Calculated properties

crystal; symmetry; functional; remark; unit-cell volume [Å³]; number of formula units Z
Zr2Ag; I4/mmm; EAM (force field); doubtful: it relaxed to a cell whose proportions differ from the given one's by over 8%; 128.4; 2